Within r2SCAN, Sc3CuZn [Cmcm] is found to have an E_hull of 43 meV atom⁻¹, a cohesive energy (E_coh) of 3.73 eV/atom, an electronic DOS g(EF) of 0.67 per eV per atom, a γ_band of 7.85 mJ/(mol K²) and a ρ_calc of 4.56 g/cc.
Sc2Ni2Al [Immm] was studied in r2SCAN, where its E_hull equals 0.0 meV atom⁻¹, its cohesive energy (E_coh) equals 4.78 eV/atom, its electronic DOS g(EF) equals 0.60 per eV per atom, its γ_band equals 7.10 mJ/(mol K²) and its ρ_calc equals 4.87 g/cc.
Mn2VGe [P4/mmm] was studied in r2SCAN, where its E_hull equals 8 meV atom⁻¹, its cohesive energy (E_coh) equals 3.99 eV/atom, its electronic DOS g(EF) equals 0.45 per eV per atom, its γ_band equals 4.24 mJ/(mol K²) and its ρ_calc equals 6.88 g/cc.
La2MgBi4 [P-4m2] was studied in r²SCAN+rVV10, where its E_hull equals 34 meV atom⁻¹, its cohesive energy (E_coh) equals 3.73 eV/atom, its electronic DOS g(EF) equals 0.31 per eV per atom, its γ_band equals 5.18 mJ/(mol K²), its ρ_calc equals 8.29 g/cc and its ΔHf (incl. SOC) equals -0.801 eV/atom.
Within PBEsol+DMFT, V2Sn [I4/mmm] ((001)-plane biaxial strain: +3%) is found to have a γel of 6.333 mJ/(mol K²).
Within r²SCAN+rVV10, GaGeSb [P-3m1] is found to have a constant-volume heat capacity at 50 K of 25.2 J/(mol K), a constant-volume heat capacity at 100 K of 48.9 J/(mol K), a constant-volume heat capacity at 200 K of 66.0 J/(mol K), a constant-volume heat capacity at 298 K of 70.5 J/(mol K), a constant-volume heat capacity at 600 K of 73.8 J/(mol K) and a constant-volume heat capacity at 1000 K of 74.4 J/(mol K).
V5Ni4Pt [P4/mmm] was studied in r2SCAN, where its E_hull equals 94 meV atom⁻¹, its cohesive energy (E_coh) equals 5.00 eV/atom, its electronic DOS g(EF) equals 0.80 per eV per atom, its γ_band equals 18.8 mJ/(mol K²), its ρ_calc equals 9.26 g/cc and its ΔHf (incl. SOC) equals -0.238 eV/atom.
Within r2SCAN, MgSn2 [I41/amd] is found to have an E_hull of 135 meV atom⁻¹, a cohesive energy (E_coh) of 2.74 eV/atom, an electronic DOS g(EF) of 0.45 per eV per atom, a γ_band of 3.18 mJ/(mol K²), a ρ_calc of 5.72 g/cc and a ΔHf (incl. SOC) of 0.008 eV/atom.
NbPt2Cu [P4/mmm] was studied in r2SCAN, where its E_hull equals 98 meV atom⁻¹, its cohesive energy (E_coh) equals 5.93 eV/atom, its electronic DOS g(EF) equals 0.63 per eV per atom, its γ_band equals 5.92 mJ/(mol K²), its ρ_calc equals 15.3 g/cc and its ΔHf (incl. SOC) equals -0.495 eV/atom.
Ag2Au3Al [Cmmm] was studied in r2SCAN, where its E_hull equals 19 meV atom⁻¹, its cohesive energy (E_coh) equals 3.45 eV/atom, its electronic DOS g(EF) equals 0.28 per eV per atom, its γ_band equals 3.96 mJ/(mol K²), its ρ_calc equals 13.59 g/cc and its ΔHf (incl. SOC) equals -0.184 eV/atom.
Within r²SCAN+rVV10, CrSn4Se8 [R-3m] is found to have an E_hull of 45 meV atom⁻¹, a cohesive energy (E_coh) of 3.50 eV/atom, an electronic DOS g(EF) of 0.29 per eV per atom, a γ_band of 8.8 mJ/(mol K²), a ρ_calc of 5.89 g/cc and a ΔHf (incl. SOC) of -0.476 eV/atom.
Within r2SCAN, Na2Gd2MgSi4O12F2 [P21/c] is found to have a vib. entropy (50 K) of 25 J/(mol K), a vib. entropy (100 K) of 99 J/(mol K), a vib. entropy (200 K) of 264 J/(mol K), a vib. entropy (298 K) of 409 J/(mol K), a vib. entropy (600 K) of 731 J/(mol K) and a vib. entropy (1000 K) of 1005 J/(mol K).
NaCN2H [Pbcm] was studied in r2SCAN, where its vib. entropy (50 K) equals 6.5 J/(mol K), its vib. entropy (100 K) equals 26.5 J/(mol K), its vib. entropy (200 K) equals 64.0 J/(mol K), its vib. entropy (298 K) equals 93.0 J/(mol K), its vib. entropy (600 K) equals 155.0 J/(mol K) and its vib. entropy (1000 K) equals 207.5 J/(mol K).
Within r2SCAN, MgHfRh2 [Fm-3m] is found to have a constant-volume heat capacity at 50 K of 24.0 J/(mol K), a constant-volume heat capacity at 100 K of 59.6 J/(mol K), a constant-volume heat capacity at 200 K of 85.6 J/(mol K), a constant-volume heat capacity at 298 K of 92.8 J/(mol K), a constant-volume heat capacity at 600 K of 98.0 J/(mol K) and a constant-volume heat capacity at 1000 K of 99.2 J/(mol K).
Within r2SCAN, non-crystalline B33Fe62Ni5 (remark: a learned potential made the glass) is found to have a vibrational entropy at 300 K of 2.62 k_B per atom and a zero-point energy of 57.4 meV atom⁻¹.
Within r2SCAN, ordered Sc0.6In0.4N [I4/mmm] is found to have a minimum optical phonon frequency ω_min at the Γ point (imaginary modes negative) of 98.72 cm^-1, an average linear thermal expansion coefficient at 300 K of 8.614 ppm/°C, a Grüneisen coefficient at a temperature of 300 K of 1.878, an isobaric heat capacity Cp at T = 300 K of 40.34 J/(mol K) and a 298.15 K entropy of 39.40 J/(mol K).
BiCuIn4Se8 [R3m] was studied in r²SCAN+rVV10, where its E_hull equals 32 meV atom⁻¹, its cohesive energy (E_coh) equals 3.34 eV/atom, its electronic DOS g(EF) equals 0.03 per eV per atom, its γ_band equals 0.8 mJ/(mol K²), its ρ_calc equals 6.21 g/cc and its ΔHf (incl. SOC) equals -0.541 eV/atom.
Sr3YRhO6 [R-3c] was studied in r2SCAN, where its vib. entropy (50 K) equals 14 J/(mol K), its vib. entropy (100 K) equals 63 J/(mol K), its vib. entropy (200 K) equals 165 J/(mol K), its vib. entropy (298 K) equals 249 J/(mol K), its vib. entropy (600 K) equals 422 J/(mol K) and its vib. entropy (1000 K) equals 558 J/(mol K).
Within PBEsol+DMFT, the W3Cr(110) surface [Fm-3m] (film 4.4 angstroms in thickness) is found to have a γel of 14.192 mJ/(mol K²).
YCuSb2 [P4/nmm] was studied in r2SCAN, where its electronic heat capacity equals 0.8 J/(mol K).
Within r2SCAN, Ti3TaPd2 [P4/mmm] is found to have an E_hull of 46 meV atom⁻¹, a cohesive energy (E_coh) of 5.40 eV/atom, an electronic DOS g(EF) of 0.96 per eV per atom, a γ_band of 13.56 mJ/(mol K²), a ρ_calc of 9.12 g/cc and a ΔHf (incl. SOC) of -0.369 eV/atom.
Within r2SCAN, monoclinic NdAl3(BO3)4 [C2/c] is found to have a constant-volume heat capacity at 50 K of 22 J/(mol K), a constant-volume heat capacity at 100 K of 82 J/(mol K), a constant-volume heat capacity at 200 K of 208 J/(mol K), a constant-volume heat capacity at 298 K of 292 J/(mol K), a constant-volume heat capacity at 600 K of 414 J/(mol K) and a constant-volume heat capacity at 1000 K of 462 J/(mol K).
LiCu2Ge [Fm-3m] was studied in PBEsol, where its minimum optical phonon frequency ω_min at the Γ point (imaginary modes negative) equals 127.2 cm^-1, its average linear thermal expansion coefficient at 300 K equals 20.81 ppm/°C, its Grüneisen coefficient at a temperature of 300 K equals 2.112, its isobaric heat capacity Cp at T = 300 K equals 94.48 J/(mol K) and its 298.15 K entropy equals 128.68 J/(mol K).
Within r²SCAN+rVV10, harmonic, at constant volume, Ba3Zn2As4 [C2/m] is found to have a constant-volume heat capacity at 298 K (r2SCAN, harmonic approximation) of 217.8 J/(mol K).